Simulation summary

Compound  Symmetry  System  Functional  Result
HoCu2In  Fm-3m  -  DFT-r2SCAN  plasma frequency ωp 5.16 eV; root-mean-square Fermi velocity 7.38 ×10⁵ m/s; ρ0 × λ 14.3 ×10⁻¹⁶ Ω m²
BaAg2In2  C2/c  -  DFT-r2SCAN  barium electric field gradient (Vzz) 5.87 ×10²¹ V/m²; asymmetry parameter of the electric field gradient at Ba 0.47; absolute value of eQV_zz/h at the barium nucleus 33.5 MHz; highest-frequency Ba NQR line 17.4 MHz; silver electric field gradient (Vzz) 9.43 ×10²¹ V/m²; asymmetry parameter of the electric field gradient at Ag 0.16
LiCr2TiO6  P1  -  r²SCAN+U  magnetic moment 0.50 Bohr magnetons per atom
PbPt2O4  P-1  -  DFT-r2SCAN  modulus of elasticity in shear 57.3 GPa; Young modulus 146 GPa; Poisson's ratio (μ) 0.27; crystal density 11.8 g/cm³; bulk modulus −V(∂P/∂V) 97.2 GPa; universal anisotropy index A^U 0.70
CuAlTeSe  Cc  -  Boltzmann equation in r²SCAN  fractional contribution of intermode tunnelling to κph at T = 300 K from the phonon Boltzmann equation in r2SCAN 1.25 %; ratio of largest to smallest principal lattice thermal conductivity at 300 K from the phonon Boltzmann equation at the r²SCAN level 1.23; smallest principal value of the lattice thermal conductivity tensor at 300 K from the Boltzmann transport equation with r²SCAN 6.03 W m-1 K-1; mean fractional phonon linewidth at T = 300 K from r²SCAN Boltzmann transport calculations 1.54 %; lattice thermal conductivity (κxx + κyy + κzz)/3 at 300 K in r2SCAN 6.74 W m-1 K-1
La6BiP2Se3  C2/m  -  r²SCAN+rVV10  width of the hyperbolic frequency range 0.00 eV; interband ε2 averaged over 800–2500 nm 6.2
Au2Ag  I41/amd  neutral Au interstitial, 24-atom cell  HSE03  density of states within about 0.4 eV of the Fermi energy 0.241 states/eV per atom
double perovskite Ba2TmNbO6  -  Nb monovacancy  r²SCAN with HSE06 band edges  E_ZPL (hole capture, initial charge -2) 2.34 eV; lattice reorganization energy λ (h⁺ capture, initial q = -2) 1.68 eV; average phonon energy ⟨ħω⟩ for hole trapping at a defect of charge -2 15 meV; lower limit on the Huang–Rhys factor for hole capture by a center of charge -2 108.4
kyanite (Al2SiO5)  P-1  -  DFT-r2SCAN  energy offset between the first and second valence bands 0.03 eV
Cd4SSe2Te  Amm2  -  DFT-r2SCAN  hole conductivity effective mass (directional harmonic mean) 0.243 mₑ
ordered Zr0.5Ti0.5Fe  P4/mmm  -  DFT-r2SCAN  average volume per atom 15.2 Å^3/atom
SrHf0.75Sn0.25O3–LaLuO3 heterointerface, strained to SrHf0.75Sn0.25O3 (001)  -  -  a dielectric-dependent hybrid with spin–orbit coupling  valence band lineup (SrHf0.75Sn0.25O3 measured from LaLuO3) -0.966 eV; calculated Eg(SrHf0.75Sn0.25O3) 6.666 eV; calculated Eg(LaLuO3) 6.581 eV